DFT results

DFT-PBEsol run on tetragonal LaScPt₂Zn (space group No. 119), with the lattice vectors of SrScPt₂Zn finished: calculated band gap = 0.00 eV
DFT-HSE06 run on rhombohedral NaLi₅O₆ (space group No. 155) finished: calculated band gap = 3.87 eV
PBE0 run on rhombohedral MoS₂, +1% [1-100] uniaxial strain finished: calculated band gap = 2.19 eV
DFT-HSE06 run on monoclinic Ag₂HgGaF₆ (space group No. 12) (remark: doubtful: it relaxed to a cell whose proportions differ from the given one's by over 8%) finished: calculated band gap = 0.00 eV
DFT-HSE06 run on monoclinic SrCr₂F₆ (space group No. 12) finished: calculated band gap = 3.91 eV
AM05 run on trigonal AgTlGeBr₆ (space group No. 149) finished: calculated band gap = 0.43 eV
HSE06+D3 run on monoclinic GeSe₁₅O₃₂ (space group No. 8) finished: calculated band gap = 4.24 eV
DFT-HSE06 run on trigonal Hg₂UF₆ (space group No. 162) finished: calculated band gap = 0.00 eV
DFT-HSE06 run on orthorhombic CdNiF₄ (space group No. 65) finished: calculated band gap = 4.80 eV
DFT-HSE06 run on tetragonal Sr₂Pt₃ZnAs₄ (space group No. 115) finished: calculated band gap = 0.00 eV
DFT-HSE06 run on cubic CuCoMn₄S₈ (space group No. 216) finished: calculated band gap = 0.00 eV
r2SCAN+D3(BJ) run on trigonal Ti₆In₂O (space group No. 164) finished: calculated band gap = 0.00 eV
DFT-HSE06 run on theta-Al₂O₃ (space group No. 12), +3.38% [100]/[010] shear strain finished: calculated band gap = 6.57 eV [experiment: unstrained Al2O3 (θ, C2/m): band gap = 7.4 eV]
DFT-HSE06 run on monoclinic Mg₇Co₂O₉ (space group No. 12) finished: calculated band gap = 4.47 eV
r2SCAN+rVV10 run on trigonal MgZn₃TeS₃ (space group No. 156) finished: calculated band gap = 1.00 eV
DFT-HSE06 run on trigonal BaRhTeO₆ (space group No. 149) finished: calculated band gap = 2.10 eV